{"formula": "HoAu2In", "sg": "Fm-3m", "xc": "r²SCAN", "remark": "doubtful: the cell isn't fully relaxed; another spin order may be lower", "magnetic moment per formula unit [μB]": 3.97}
{"formula": "CdThBr6", "sg": "R-3", "xc": "r²SCAN+D4", "magnetic moment per formula unit [μB]": 0.00}
{"formula": "orthorhombic SmCrO3", "xc": "r²SCAN+D3", "remark": "in its own antiferromagnetic order; 4f moments left out", "magnetic moment per formula unit [μB]": 0.00}
{"formula": "Mn3Al4", "sg": "Immm", "xc": "r²SCAN", "remark": "the magnetic order is undecided", "magnetic moment per formula unit [μB]": 0.00}
{"formula": "TiVP2Te6", "sg": "C2", "xc": "DFT-LDA", "remark": "another spin order may be lower", "magnetic moment per formula unit [μB]": 1.82}
{"formula": "Sr3PbN", "sg": "Pm-3m", "xc": "r²SCAN", "magnetic moment per formula unit [μB]": 0.00}
{"formula": "TlAgPdBr6", "sg": "R3", "xc": "r²SCAN+rVV10", "magnetic moment per formula unit [μB]": 0.00}
{"formula": "GaHF4", "sg": "P-1", "xc": "r²SCAN+rVV10", "magnetic moment per formula unit [μB]": 0.00}
{"formula": "Mg2Sn7Te10", "sg": "P-3m1", "xc": "r²SCAN", "magnetic moment per formula unit [μB]": 0.00}
{"formula": "Sr2Zn2TiN4", "sg": "P-3m1", "xc": "r²SCAN", "magnetic moment per formula unit [μB]": 0.00}
{"formula": "Hf5Sn2N4", "sg": "P-6m2", "xc": "r²SCAN", "magnetic moment per formula unit [μB]": 0.00}
{"formula": "W3VS8", "sg": "P-6m2", "xc": "rSCAN", "remark": "another spin order may be lower", "magnetic moment per formula unit [μB]": 0.93}
{"formula": "K3Y2V3O12", "sg": "Ia-3d", "xc": "r²SCAN", "magnetic moment per formula unit [μB]": 0.00}
{"formula": "CoInSn2", "sg": "Aea2", "xc": "r²SCAN", "remark": "the magnetic order is undecided", "magnetic moment per formula unit [μB]": 0.00}
{"formula": "Gd2NHCl2", "sg": "P-4m2", "xc": "GGA-PBE", "magnetic moment per formula unit [μB]": 0.00}
{"formula": "CrTeSe", "sg": "P3m1", "xc": "r²SCAN+rVV10", "magnetic moment per formula unit [μB]": 2.48}
{"formula": "HgGe2Bi2", "sg": "P-3m1", "xc": "r²SCAN+rVV10", "magnetic moment per formula unit [μB]": 0.00}
{"formula": "MgRu2O5", "sg": "Cmcm", "xc": "r²SCAN", "magnetic moment per formula unit [μB]": 0.00}
{"formula": "FeCoPt", "sg": "I4mm", "xc": "HSE", "magnetic moment per formula unit [μB]": 5.58}
{"formula": "PtSnS4", "sg": "P-3m1", "xc": "r²SCAN+rVV10", "magnetic moment per formula unit [μB]": 0.00}
{"formula": "Bi2NiMnO6", "sg": "P21/c", "xc": "r²SCAN+rVV10", "magnetic moment per formula unit [μB]": 5.0}
{"formula": "NiTeMoO6", "sg": "P2_12_12", "xc": "rVV10", "remark": "not the ground state", "magnetic moment per formula unit [μB]": 2.00}
{"formula": "Ba7In2Se6F8", "sg": "C2/m", "xc": "r²SCAN", "magnetic moment per formula unit [μB]": 0.00}
{"formula": "Sr3Mn3BiP3", "sg": "Fmmm", "xc": "r²SCAN", "magnetic moment per formula unit [μB]": 0.00}
{"formula": "PaNiTl", "sg": "F-43m", "xc": "r²SCAN", "magnetic moment per formula unit [μB]": 0.00}
{"formula": "Cd2TeSe", "sg": "R3m", "xc": "r²SCAN", "magnetic moment per formula unit [μB]": 0.00}
{"formula": "HfVCo2", "sg": "Fm-3m", "xc": "r²SCAN", "magnetic moment per formula unit [μB]": 3.19}
{"formula": "Lu2Ge2O7", "sg": "C2/m", "xc": "r²SCAN+U", "magnetic moment per formula unit [μB]": 0.00}
{"formula": "BaNb2O6", "sg": "Amm2", "xc": "r²SCAN", "magnetic moment per formula unit [μB]": 0.00}
{"formula": "KTa11B4Bi2", "sg": "Pmmm", "xc": "r²SCAN", "magnetic moment per formula unit [μB]": 0.00}
{"formula": "TiVO3", "sg": "R3c", "xc": "r²SCAN+U", "magnetic moment per formula unit [μB]": 0.00}
{"formula": "YTiTaO6", "sg": "P312", "xc": "r²SCAN", "magnetic moment per formula unit [μB]": 0.00}